First-principles data

1. triclinic Ag<sub>2</sub>BiBrCl<sub>5</sub>Na (P1): PET-OMat-S (machine-learned potential) conventional cell volume 280.9 Å³, number of atoms in the cell 10
2. tetragonal LaO<sub>4</sub>Pa (I4<sub>1</sub>/amd): r2SCAN meta-GGA conventional cell volume 336.7 Å³, number of formula units Z 4
3. tetragonal Al<sub>3</sub>Cu (P4/nmm): r2SCAN meta-GGA conventional cell volume 116.7 Å³, number of atoms in the cell 8
4. tetragonal Au<sub>5</sub>Ta (P4/mmm): EAM (force field) (remark: doubtful: it relaxed to a cell whose proportions differ from the given one's by over 8%) conventional cell volume 104.0 Å³, number of formula units Z 1, volume per atom 17.33 Å³
5. monoclinic GaSr<sub>4</sub>Zn<sub>3</sub> (Pm): r2SCAN meta-GGA conventional cell volume 250.1 Å³, number of formula units Z 1, volume per atom 31.26 Å³
6. MnP-type GePd (Pnma): r2SCAN meta-GGA conventional cell volume (8 atoms) 129.1 Å³
7. monoclinic Cu<sub>2</sub>Te<sub>3</sub>Y (C2/m): r2SCAN+rVV10 conventional cell volume 618.7 Å³, number of formula units Z 4
8. orthorhombic AgAsCaO<sub>4</sub> (Cmcm): HSE06 hybrid DFT conventional cell volume 392.8 Å³, number of formula units Z 4, volume per atom 14.03 Å³
9. trigonal CdS<sub>2</sub>TeZn<sub>2</sub> (P3m1): DFT (PBEsol) conventional cell volume (Z = 1) 143.2 Å³
10. Ca2CrF6 (P21/c): r2SCAN+U conventional cell volume 293.0 Å³, number of formula units Z 2
11. rhombohedral NbNi<sub>4</sub> (R-3m): r2SCAN meta-GGA conventional cell volume (hexagonal axes, Z = 3) 182.8 Å³
12. cubic AlBa<sub>2</sub>O<sub>6</sub>Ta (Fm-3m): r2SCAN+rVV10 conventional cell volume 502.5 Å³, number of atoms in the cell 40, volume per atom 12.56 Å³
13. GeAs (Pbam): HSE06 hybrid DFT conventional cell volume 655.9 Å³, number of atoms in the cell 24
14. SiHF3 (Cmc21): r2SCAN+rVV10 conventional cell volume (20 atoms) 268.4 Å³
15. orthorhombic AlKO<sub>2</sub>: DFT (PBEsol) conventional cell volume (64 atoms) 910.7 Å³
16. cubic AlCs<sub>2</sub>F<sub>6</sub>Na (Fm-3m): DFT (PBE) conventional cell volume 669.2 Å³, number of atoms in the cell 40
17. rock-salt BaO (Fm-3m): HSE06 hybrid DFT conventional cell volume (8 atoms) 169.1 Å³
18. rhombohedral Hg<sub>7</sub>S<sub>2</sub>Te<sub>5</sub> (R3m): DFT (PBEsol) conventional cell volume (hexagonal axes) 1335 Å³, number of atoms in the cell 42, volume per atom 31.79 Å³
19. hexagonal Kr (P6<sub>3</sub>/mmc): r2SCAN+D3(BJ)-ATM+SOC conventional cell volume (2 atoms) 93.31 Å³
20. monoclinic Ru<sub>2</sub>Sb<sub>3</sub>Te (Pm): r2SCAN meta-GGA conventional cell volume (6 atoms) 132.4 Å³
21. PbSrPt2O6 (P-6m2): SevenNet-l3i5 (machine-learned potential) conventional cell volume 151.0 Å³, number of atoms in the cell 10
22. tetragonal Ni<sub>5</sub>Pt<sub>3</sub> (I-4m2): MACE-MPA-0 (machine-learned potential) conventional cell volume (Z = 2) 205.8 Å³
23. monoclinic Cd<sub>4</sub>GeSe<sub>6</sub> (Cc): HSEsol conventional cell volume (Z = 4) 1150 Å³
24. tetragonal CNNb<sub>2</sub> (P4/mmm): MACE-MPA-0 (machine-learned potential) conventional cell volume (Z = 1) 44.53 Å³